DFT results

## Na4Li8Sn3Sb [Pm-3m]
r2SCAN meta-GGA results
633 nm reflectivity contrast between light polarizations: 0 points
⟨ε_2^inter⟩ (λ = 800–2500 nm): 10.6
average C_abs/V of a small sphere in water (λ = 700–1350 nm): 29.1 μm² per μm³
average C_abs/V of a small sphere in water (λ = 400–700 nm): 4.3 μm² per μm³

## tetragonal Bi6Nd14O15 [#115]
r2SCAN meta-GGA results
633 nm reflectivity contrast between light polarizations: 41 points
a* − b*: 43

## In4ON3 [P-43m]
r²SCAN+rVV10 results
633 nm reflectivity contrast between light polarizations: 0 points
⟨ε_2^inter⟩ (λ = 800–2500 nm): 0.8
average C_abs/V of a small sphere in water (λ = 700–1350 nm): 27.2 μm² per μm³
average C_abs/V of a small sphere in water (λ = 400–700 nm): 1.1 μm² per μm³